Computed values

Formula & Symmetry & Case & Theory & Remark & Result \\
\hline
LiBiMnBr6 & P-31c & - & r²SCAN + SOC & - & magnetic anisotropy energy density -0.020 MJ/m³; E_MCA -0.032 meV per magnetic atom \\
cubic PbSe(100)/tetragonal Ba2CaWO6(110) junction & - & - & r²SCAN+rVV10 with HSE06 band edges & - & valence band lineup (PbSe measured from Ba2CaWO6) 3.16 eV \\
Y3Ir3Al & Cmcm & - & DFT-r2SCAN & - & minimum Ir–Al interatomic distance 2.53 Å; shortest Ir–Ir distance 2.67 Å; minimum Y–Ir interatomic distance 2.93 Å \\
AgBi2SbS6 & R3 & - & DFT-r2SCAN & signs depend on the cell's orientation & nonlinear optical coefficient d11 38.1 pm/V; nonlinear optical coefficient d33 -35.4 pm/V; nonlinear optical coefficient d22 -28.8 pm/V; nonlinear optical coefficient d31 15.3 pm/V \\
orthorhombic AgInSe2 & - & conduction electrons & HSE06 + SOC & - & thermoelectric power (TEP) at 300 K with doping of 1e+18 per cubic centimetre -210 μV K⁻¹; thermoelectric power (TEP) at 300 K with doping of 1e+19 per cubic centimetre -69 μV K⁻¹ \\
ordered PtTe0.5Se1.5 & C2/m & - & r²SCAN+rVV10 shifted to the HSE06 gap & - & calculated onset–gap separation (E_onset − E_gap) 0.77 eV; direct absorption edge (α = 10 μm⁻¹) 1.50 eV; direct absorption coefficient at 589 nm 46 per μm; ideal solar cell efficiency for a 0.5 μm thick absorber with direct absorption only 4.7 % \\
CaMg2N2 & P-3m1 & - & r²SCAN shifted to the HSE06 gap & - & direct absorption edge (α = 1 μm⁻¹) 3.31 eV; calculated onset–gap separation (E_onset − E_gap) 0.05 eV; direct absorption edge (α = 10 μm⁻¹) 4.14 eV; direct absorption coefficient at 589 nm 0.00 per μm; ideal solar cell efficiency for a 0.5 μm thick absorber with direct absorption only 2.2 % \\
ordered CaHf0.5Zr0.5O3 & P21/c & La replacing Ca (LaCa) & r²SCAN with HSE06 band edges & further charges may be stable & emission linewidth at 300 K for hole capture by the 0 charge state 0.63 eV \\